DFT results

orthorhombic Cu2NiGeO4 in Fmm2
functional: DFT-r2SCAN
⟨μ_spin(Ni)⟩ including induced moments: 2.03 μB

orthorhombic MgCr2O4 in Cmcm
functional: DFT-r2SCAN
⟨μ_spin(Cr)⟩ including induced moments: 2.91 μB